Calculated properties

Hg₄Ca₃SrBa₂ (space group No. 6)
functional: MACE-MPA-0 (machine-learned potential)
unit cell volume: 359.8 Å³
number of atoms in the cell: 10

Zr5Pt3 (space group P63/mcm)
functional: r²SCAN
unit cell volume: 318.6 Å³
number of formula units Z: 2

AgTh₂ (space group No. 140)
functional: GGA-PBEsol
unit cell volume: 321.1 Å³
number of atoms in the cell: 12
volume per atom: 26.76 Å³

In₂LuSi (space group No. 123)
functional: PET-MAD-S 1.6 (machine-learned potential)
unit cell volume (4 atoms): 85.23 Å³

NiAs-type IrSn (space group P63/mmc)
functional: SCAN+rVV10
unit cell volume (4 atoms): 75.37 Å³

MnZn₃F₈ (space group No. 8)
functional: r²SCAN+U
unit cell volume (Z = 2): 332.2 Å³

Mn₃HgI₈ (space group No. 166)
functional: r²SCAN+U+rVV10
unit cell volume (hexagonal axes): 1249 Å³
number of atoms in the cell: 36

AlPO₄ (aluminum phosphate) (space group No. 70)
functional: r²SCAN
unit cell volume: 2001 Å³
number of atoms in the cell: 96

NaSbF₄ (sodium tetrafluoroantimonate) (space group No. 166)
functional: GGA-PBE
unit cell volume (hexagonal axes): 265.6 Å³
number of formula units Z: 3

GaY₂MgO (space group No. 123)
functional: MACE-MPA-0 (machine-learned potential)
unit cell volume: 95.85 Å³
number of atoms in the cell: 5

PdGd₂BaO₅ (space group No. 127)
functional: SevenNet-0+D3(BJ) (machine-learned potential)
unit cell volume: 258.6 Å³
number of formula units Z: 2
volume per atom: 14.37 Å³

ordered IrGa₀.₅Al₀.₅ (space group No. 123)
functional: SG4
unit cell volume (4 atoms): 54.22 Å³

Hf2TiN3 (space group P-3m1)
functional: GGA-PBE
unit cell volume (Z = 1): 65.67 Å³

Sc2IrPt4AlB2 (space group P4/mbm)
functional: r²SCAN
unit cell volume (Z = 2): 278.2 Å³
volume per atom: 13.91 Å³

Sn₂PbSe₃ (space group No. 164)
functional: HSE06
unit cell volume: 167.4 Å³
number of atoms in the cell: 6

Ni₅V (space group No. 65)
functional: r²SCAN+rVV10
unit cell volume: 127.2 Å³
number of atoms in the cell: 12

Al₅Co (space group No. 164)
functional: r²SCAN
unit cell volume: 88.03 Å³
number of formula units Z: 1
volume per atom: 14.67 Å³

Mn₃Ag₂S₆ (space group No. 12)
functional: r²SCAN
unit cell volume (22 atoms): 413.6 Å³

HgZnSSe (space group P3m1)
functional: r²SCAN
unit cell volume (8 atoms): 194.6 Å³

K2AgSb (space group Cmcm)
functional: GGA-PBEsol
unit cell volume (Z = 4): 529.7 Å³

LaSi₃O₂ (space group No. 164)
functional: r²SCAN
unit cell volume: 214.4 Å³
number of atoms in the cell: 12

ZnGe2I6 (space group Pm)
functional: r²SCAN
unit cell volume: 709.2 Å³
number of atoms in the cell: 18

TiTaNb2Ru4 (space group Amm2)
functional: GGA-PBEsol
unit cell volume: 242.2 Å³
number of formula units Z: 2

RhMnTiSi (space group No. 216)
functional: HISS
unit cell volume: 198.0 Å³
number of formula units Z: 4
volume per atom: 12.37 Å³